DFT results

Mg3ZnIn8S16 [No. 10] by r²SCAN -> volume of the conventional unit cell 619.1 Å³, number of formula units Z 1
Cr6NiPt [No. 200] by LDA -> volume of the conventional unit cell (Z = 1) 91.18 Å³
VCo5Ga6 [No. 71] by PBEsol -> cell volume V 285.7 Å³, number of atoms in the cell 24
Ca4AlAs [No. 123] by BEEF-vdW -> unit-cell volume (Z = 1) 196.5 Å³, volume per atom 32.75 Å³
Ti2TlC MAX phase by r²SCAN -> conventional cell volume (Z = 2) 122.1 Å³
SrNi2Ge2 [No. 139] by PET-OMat-S (machine-learned potential) -> volume of the unit cell 180.8 Å³, number of formula units Z 2
Cs3YF6 [No. 139] by r²SCAN -> cell volume V (Z = 2) 506.0 Å³
InGa3As3Sb [No. 8] by PBEsol -> cell volume V 408.0 Å³, number of formula units Z 2
Mo2Ir [No. 63] by r2SCAN+rVV10 -> conventional cell volume (12 atoms) 180.2 Å³
SrSbBi [P4/nmm] by PBEsol -> unit cell volume (Z = 2) 208.3 Å³
Cd3ZnS2Te2 [No. 35] by PET-MAD-S 1.6 (machine-learned potential) -> unit cell volume 453.6 Å³, number of formula units Z 2
Cs2Zn2AsSb [No. 187] by WC -> cell volume 198.3 Å³, number of atoms in the cell 6, volume per atom 33.05 Å³